crystal & symmetry & theory & result \\
\hline
Ta2NbV3Mn6 & Cmmm & r²SCAN & unit-cell volume (Z = 2) 310.4 Å³ \\
MoAu3 & R-3m & TM & unit-cell volume (hexagonal axes) 199.5 Å³; number of formula units Z 3; volume per atom 16.62 Å³ \\
2H-gallium(III) antimonide & - & PET-OMat-S (machine-learned potential) & unit-cell volume (4 atoms) 120.1 Å³ \\
MgZn3O4 & Amm2 & PBE & unit-cell volume 197.3 Å³; number of formula units Z 2 \\
Ag3Al5 & P4/mmm & EAM (force field) & unit-cell volume (Z = 1) 133.7 Å³ \\
Cs2KRhCl6 & Fm-3m & PBEsol & unit-cell volume (40 atoms) 1163 Å³; volume per atom 29.08 Å³ \\
GaScN2 & P3m1 & PBEsol & unit-cell volume 123.3 Å³; number of formula units Z 3; volume per atom 10.28 Å³ \\
Hg2C & Fm-3m & PBEsol & unit-cell volume 208.9 Å³; number of formula units Z 4 \\
2H-tungsten(IV) selenide & - & PET-OMAD-S+D3(BJ) (machine-learned potential) & unit-cell volume 113.0 Å³; number of atoms in the cell 6 \\
HfZrTi2Se8 & C222 & r²SCAN & unit-cell volume 599.1 Å³; number of formula units Z 2 \\
PtGa & Pm-3m & r²SCAN & unit-cell volume 29.70 Å³; number of formula units Z 1 \\
wurtzite BeO & P63mc & PET-OMAD-S (machine-learned potential) & unit-cell volume (4 atoms) 27.51 Å³ \\